Simulation summary

Within r2SCAN+rVV10, the holmium manganese telluride Ho6MnTe2 (P-62m) is found to have a r.m.s. amplitude of thermal vibration of Ho along the c-axis at T = 298 K of 0.095 Å, an rms vibrational amplitude of holmium in a direction perpendicular to c at 298 K of 0.087 Å, a r.m.s. amplitude of thermal vibration of Mn along the c-axis at T = 298 K of 0.083 Å, an rms vibrational amplitude of manganese in a direction perpendicular to c at 298 K of 0.113 Å, a r.m.s. amplitude of thermal vibration of Te along the c-axis at T = 298 K of 0.093 Å and an rms vibrational amplitude of tellurium in a direction perpendicular to c at 298 K of 0.087 Å.
the magnesium beryllium aluminum oxide Mg3BeAl8O16 (P63mc) was studied in r²SCAN, where its r.m.s. amplitude of thermal vibration of Mg along the c-axis at T = 298 K equals 0.064 Å, its rms vibrational amplitude of magnesium in a direction perpendicular to c at 298 K equals 0.063 Å, its r.m.s. amplitude of thermal vibration of Be along the c-axis at T = 298 K equals 0.060 Å, its rms vibrational amplitude of beryllium in a direction perpendicular to c at 298 K equals 0.071 Å, its r.m.s. amplitude of thermal vibration of Al along the c-axis at T = 298 K equals 0.057 Å and its rms vibrational amplitude of aluminum in a direction perpendicular to c at 298 K equals 0.056 Å.